DFT results

MgCoNi2B2 [P6_222, hexagonal] by DFT-r2SCAN -> elastic shear modulus 105 GPa, E-modulus 270 GPa
HfGeSe [P4/nmm, tetragonal] by DFT-PBE -> elastic shear modulus 72 GPa, E-modulus 176 GPa
ordered Mg0.5Zn0.5Pd [I4/mmm, tetragonal] by DFT-r2SCAN -> elastic shear modulus 54 GPa, E-modulus 143 GPa
ZrAg2Cd [Fm-3m, cubic] by DFT-r2SCAN -> elastic shear modulus 35 GPa, E-modulus 95 GPa
ScNiAl [Cmcm, orthorhombic] by DFT-r2SCAN -> elastic shear modulus 69 GPa, E-modulus 174 GPa
rock-salt holmium monosulfide by DFT-r2SCAN -> elastic shear modulus 50 GPa, E-modulus 130 GPa
CuPS [Imm2, orthorhombic] by DFT-r2SCAN -> elastic shear modulus 44.7 GPa, E-modulus 115 GPa
GdLuSeS [R3m] by DFT-r2SCAN -> elastic shear modulus 46 GPa, E-modulus 117 GPa
MoSiAs [P4/nmm, tetragonal] by DFT-r2SCAN -> elastic shear modulus 90 GPa, E-modulus 228 GPa
GdZn3 [Pm-3m] by DFT-r2SCAN -> elastic shear modulus 33 GPa, E-modulus 85 GPa
TaW4Ge2Si [I4/mcm] by DFT-r2SCAN -> elastic shear modulus 120 GPa, E-modulus 310 GPa
CrRe2Ir2 [P6_3/mmc, hexagonal] by DFT-r2SCAN -> elastic shear modulus 179 GPa, E-modulus 449 GPa